First-principles data

orthorhombic Na2GeAs2 [Ibam, #72] by r²SCAN+rVV10 → energy above the convex hull 32 meV per atom, atomization energy per atom 2.88 eV/atom, volumetric mass density 3.61 g/cc
Pt2Al [Pnma], neutral Al vacancy, Al-rich by DFT (r2SCAN) → formation energy E_f 3.2 eV
orthorhombic Sc2TeS2 [Immm, #71], substitutional fluorine impurity at the sulfur site (F_S) by hybrid DFT (HSE06) (remark: further charges may be stable) → (+1/0) donor level above the valence band 1.50 eV, (+1/0) donor level below the conduction band 0.03 eV
P4/mmm FeNi(101) on Cmce KO(110) by r²SCAN+rVV10 (remark: this method failed a lab check: work of separation) → work of separation 2.13 J m-2
monoclinic Li3RhO4 [C2/m, #12] by DFT (r2SCAN) → Néel temperature 45 K, T_MFA 71 K, Curie-Weiss temperature θ_CW 8.9 K, magnon band width 34 meV, fastest spin-wave speed 6.0 km/s, lowest spin-wave speed c_min 1.1 km/s
orthorhombic Cd3ZnO4 [Pmn21, #31], temperature: 300 K by DFT (r2SCAN) → size of cubic forces relative to harmonic forces in per cent for classical thermal motion 25, four-phonon percentage of the total scattering rate of heat-carrying phonons 16, coherences' conductivity κ_C as a percentage of total lattice thermal conductivity 3
MnIr3 [P63/mmc] by DFT (r2SCAN) → elastic constant C11 492 GPa, elastic constant C12 174 GPa, elastic constant C13 171 GPa, elastic constant C33 511 GPa, elastic constant C44 97.1 GPa
cubic Ca4Ni [Pm-3m, #221] by DFT (r2SCAN) → CIE 1976 lightness 85, color coordinate a* -4, yellowness (b*) 2, chroma (C*_ab) 5
tetragonal PrSeF [P4/nmm, #129] by DFT (r2SCAN) → volume per atom 20 Å³ per atom
orthorhombic Al2GeO4 [Ama2, #40] by DFT (r2SCAN) → bulk modulus divided by modulus of rigidity 1.70, longitudinal sound velocity 5.77 km/s, transverse elastic wave velocity v_t 3.32 km/s, mean acoustic wave velocity 3.68 km/s, T_Debye 458 K, minimum lattice contribution to the thermal conductivity 1.2 W m-1 K-1
monoclinic Na2Ga2Te3Se [C2, #5] by r²SCAN+rVV10 → energy above the convex hull 20 meV per atom, atomization energy per atom 3.08 eV/atom, volumetric mass density 4.35 g/cc, formation energy with SOC -0.756 eV/atom
orthorhombic TaFeAs [Pnma, #62] by DFT (r2SCAN) → n(As 4p) per atom summed over filled states 3.6, occupied As 4p band centre relative to E_F -5.78 eV
Tm3Ru [Pnma] by DFT (r2SCAN) → real dielectric function ε_1(633 nm) 2.8, imaginary part of the relative permittivity at 633 nm 21
monoclinic Mg2Ag2Ga3 [C2/m, #12] by DFT (r2SCAN) → electronic density of states at the Fermi level N(E_F) 0.26 per eV per atom
orthorhombic NbW3Mo4 [Pmmm, #47] by DFT (r2SCAN) → formation enthalpy -0.1 eV/atom
monoclinic lithium thioethoxide [P21/c, #14] by r²SCAN+rVV10 shifted to the HSE06 gap → refractive index n (λ → ∞) 1.68, ion-clamped dielectric constant 2.84, n(589 nm) 1.71, zero-frequency electronic birefringence Δn(0) 0.064, optical anisotropy Δn (589 nm) 0.071, Abbe no. 35
TlNdTe2 [R-3m], (0001) surface, ending in half a plane of Tl over Te, from the bulk band edges by r²SCAN+rVV10 (remark: 4f levels left out) → surface ionization energy 3.6 eV
Ca2CuO3 [Immm] by DFT (r2SCAN) → energy above the convex hull 0.0 meV per atom, atomization energy per atom 5.18 eV/atom, volumetric mass density 4.28 g/cc; vs expt.: density = 4.21 g/cm³ (single crystal, X-ray density)
rhombohedral Mg2Hg2Se3Te [R3m, #160], ε_biax = -2% in the (11-20) plane by MACE-MPA-0 (machine-learned potential) → lowest q = 0 optical phonon frequency ν_opt (minus sign if imaginary) 19.32 cm⁻¹
orthorhombic HgCdSBr [Cmmm, #65] by hybrid DFT (HSE06) → formation enthalpy -0.3 eV/atom
PbFCl-type NdSF, fluorine vacancy defect (Vac_F) by hybrid DFT (HSE06) (remark: 4f levels left out) → (+1/0) donor level above the valence band 2.13 eV, (+1/0) donor level below the conduction band 0.02 eV
cubic Rb3P6N11 [P4132, #213], temperature: 300 K by DFT (r2SCAN) → phonon frequency at which cumulative κ_lat reaches 50% of the total 56 cm⁻¹, phonon frequency at which cumulative κ_lat reaches 90% of the total 474 cm⁻¹
cubic ZrCo2Zn [Fm-3m, #225] by DFT (r2SCAN) → unscreened Drude plasma energy 3.32 eV, energy of the lowest-lying plasmon 15.37 eV, opaque-surface solar absorptance α_sol 43 %, daylight transmission at 10 nm thickness 22 %, mean ε2 over 800–2500 nm (interband only, no Drude term) 36
orthorhombic BaPt2CuAgAu [Pma2, #28], superlattice with 2/2 periodicity by r²SCAN+rVV10 → volume per atom 20 Å³ per atom